Simulation summary

r2SCAN predicts that SrZnGa3 intermetallic in I4mm has a magnitude of CQ(Zn) of 7.02 MHz and a highest Zn NQR frequency of 2.10 MHz.